Simulation summary

Formula	Space group	Method	Volume [A^3/atom]
RbNaGe2As2	P3m1	r²SCAN+rVV10	25.7